rhombohedral CrSiTe3 (chromium silicon tritelluride) in No. 148 was studied in r²SCAN+rVV10, where its root-mean-square displacement of Cr along one axis at 0 K equals 0.045 Å, its root-mean-square displacement of Si along one axis at 0 K equals 0.051 Å and its root-mean-square displacement of Te along one axis at 0 K equals 0.039 Å.